[r2SCAN] IrOF4 [P-1]: highest magnetic moment on any atom = 0.86 μB, net magnetization = 0.00 T
[r2SCAN+rVV10] Cu3VTe4 [P3m1]: highest magnetic moment on any atom = 2.30 μB, net magnetization = 0.00 T, abs(P(EF)) = 0.00 %, energy of the lowest non-ferromagnetic order relative to the ferromagnetic state = -17 meV per magnetic atom
[r2SCAN] In2AlVO6 [P-6m2] (remark: the magnetic order is undecided): highest magnetic moment on any atom = 1.46 μB, net magnetization = 0.21 T, abs(P(EF)) = 95 %, energy of the lowest non-ferromagnetic order relative to the ferromagnetic state = 0.0 meV per magnetic atom
[r2SCAN] Li2RhO3 [C2/m] (remark: the magnetic order is undecided): highest magnetic moment on any atom = 0.55 μB, net magnetization = 0.22 T, abs(P(EF)) = 100 %, energy of the lowest non-ferromagnetic order relative to the ferromagnetic state = 3 meV per magnetic atom
[r2SCAN] MnFe3Ga [P2_1/m]: highest magnetic moment on any atom = 3.38 μB, net magnetization = 2.05 T, abs(P(EF)) = 28 %, energy of the lowest non-ferromagnetic order relative to the ferromagnetic state = 71 meV per magnetic atom
[r2SCAN] Zr6CN2 [P-31m] (remark: the magnetic order is undecided): highest magnetic moment on any atom = 0.10 μB, net magnetization = 0.16 T, abs(P(EF)) = 8 %
[r2SCAN+rVV10] Cr2VO8 [C2/m] (remark: the magnetic order is undecided): highest magnetic moment on any atom = 0.59 μB, net magnetization = 0.08 T, abs(P(EF)) = 99 %, energy of the lowest non-ferromagnetic order relative to the ferromagnetic state = 0.0 meV per magnetic atom
[r2SCAN] Na4RuO4 [I4/m] (remark: the magnetic order is undecided): highest magnetic moment on any atom = 1.00 μB, net magnetization = 0.00 T, energy of the lowest non-ferromagnetic order relative to the ferromagnetic state = 0.0 meV per magnetic atom
[r2SCAN+U] CoSeO4·5H2O [P-1] (remark: the magnetic order is undecided): highest magnetic moment on any atom = 2.64 μB, net magnetization = 0.18 T, energy of the lowest non-ferromagnetic order relative to the ferromagnetic state = 0.0 meV per magnetic atom
[r2SCAN] mu-Ta6Fe7: highest magnetic moment on any atom = 2.60 μB, net magnetization = 0.00 T, abs(P(EF)) = 0.00 %, energy of the lowest non-ferromagnetic order relative to the ferromagnetic state = -16 meV per magnetic atom
[r2SCAN] V3Co2Si [Fd-3m]: highest magnetic moment on any atom = 0.81 μB, net magnetization = 0.64 T, abs(P(EF)) = 98 %, energy of the lowest non-ferromagnetic order relative to the ferromagnetic state = 14 meV per magnetic atom
[HSE06] SrLaMnSbO6 [Pc]: highest magnetic moment on any atom = 4.23 μB, net magnetization = 0.00 T, energy of the lowest non-ferromagnetic order relative to the ferromagnetic state = -11 meV per magnetic atom
[r2SCAN+U] Zr7WMo8O32 [I-42m]: highest magnetic moment on any atom = 1.32 μB, net magnetization = 0.42 T, energy of the lowest non-ferromagnetic order relative to the ferromagnetic state = 2 meV per magnetic atom
[r2SCAN] CoBe5 [F-43m] (remark: the magnetic order is undecided): highest magnetic moment on any atom = 0.13 μB, net magnetization = 0.03 T, abs(P(EF)) = 19 %, energy of the lowest non-ferromagnetic order relative to the ferromagnetic state = 0.0 meV per magnetic atom
[r2SCAN] V3CrRu4 [Im-3m]: highest magnetic moment on any atom = 2.78 μB, net magnetization = 0.50 T, abs(P(EF)) = 67 %, energy of the lowest non-ferromagnetic order relative to the ferromagnetic state = 55.2 meV per magnetic atom
[r2SCAN] Zr4TiGe3 [I4/mcm]: highest magnetic moment on any atom = 0.44 μB, net magnetization = 0.00 T, abs(P(EF)) = 0.00 %, energy of the lowest non-ferromagnetic order relative to the ferromagnetic state = -7 meV per magnetic atom